| crystal | method | remark | result |
|---|---|---|---|
| amorphous Si21Se52Te27 | r2SCAN+rVV10 | a learned potential made the glass | total static dielectric constant 12.8 |
| amorphous Si60La30P10 oxide | DFT (r2SCAN) | a learned potential made the glass | static relative permittivity ε_r 8.652 |